compound; symmetry; method; result
Fe6AlGe; P4/mmm; MACE-MPA-0 (machine-learned potential); "conventional cell volume 96.05 Å³; number of atoms in the cell 8"
Hf1 N5 Ni1 Y3; Cm, No. 8; r²SCAN; volume of the conventional unit cell (20 atoms) 253.0 Å³
Pt1 S6 Se2 Sn3; C2, No. 5; SevenNet-l3i5 (machine-learned potential); "conventional cell volume 580.2 Å³; number of atoms in the cell 24; volume per atom 24.17 Å³"
Ca2 Co1 O6 W1; Fm-3m, No. 225; r²SCAN; "volume of the unit cell 472.7 Å³; number of atoms in the cell 40"
TaSi5CGe5; P3m1; r²SCAN; "conventional cell volume 238.3 Å³; number of atoms in the cell 12; volume per atom 19.85 Å³"
In2 N7 Sc4 Y1; R3m, No. 160; PET-OMAD-S (machine-learned potential); cell volume (hexagonal axes, Z = 3) 503.0 Å³
Br1 Cl1 Li1 Na1; R3m, No. 160; r²SCAN; "unit cell volume (hexagonal axes) 327.0 Å³; number of atoms in the cell 12"
Ge1 Pt1 Ti6; Pm-3, No. 200; r²SCAN; "unit cell volume 127.3 Å³; number of formula units Z 1"